Simulation summary

Compound & Symmetry & Functional & Reflectance at 450 nm [%] & Reflectance at 550 nm [%] & Reflectance at 633 nm [%] & Reflectance at 650 nm [%] \\
\hline
Sc$_{4}$SiAsSe$_{2}$ & P2/m & r²SCAN & 35 & 39 & 41 & 41 \\
Ba$_{3}$Pd$_{2}$Ga$_{2}$ & Immm & r²SCAN & 50 & 54 & 56 & 56 \\
Zr$_{6}$RuN$_{4}$ & Cmcm & r²SCAN & 44 & 56 & 60 & 61 \\
Ca$_{4}$AlSi$_{3}$ & Pmm2 & r²SCAN & 42 & 42 & 39 & 39 \\
Mg$_{8}$RuIr$_{2}$ & Immm & r²SCAN & 55 & 58 & 57 & 57 \\
TiCo$_{2}$Au & P4/mmm & r²SCAN & 66 & 66 & 66 & 66 \\
ScAg$_{2}$Si$_{2}$ & I4/mmm & r²SCAN & 46 & 52 & 53 & 54 \\
PdPt$_{5}$ & Cmmm & r²SCAN & 74 & 78 & 82 & 83 \\
Au$_{7}$In$_{2}$Bi & Cmmm & r²SCAN & 66 & 69 & 71 & 71 \\
Y$_{6}$GeSe$_{5}$ & C2/m & r²SCAN & 23 & 19 & 10 & 12 \\
ScNiGe & Pnma & r²SCAN & 43 & 44 & 48 & 49 \\
Sc$_{2}$RhAu$_{6}$ & C2/m & r²SCAN & 50 & 56 & 54 & 53 \\